DFT results

crystal	functional	conduction-band edge of AlP0.9375As0.0625 above that of AlP0.4375As0.5625 [eV]	valence-band edge of AlP0.4375As0.5625 above that of AlP0.9375As0.0625 [eV]	computed band gap of AlP0.4375As0.5625 [eV]	computed band gap of AlP0.9375As0.0625 [eV]
AlP0.4375As0.5625/AlP0.9375As0.0625 heterojunction, coherently strained to (001)-oriented GaAs0.5625P0.4375	HSE06 + spin-orbit coupling	-0.206	0.243	2.012	2.049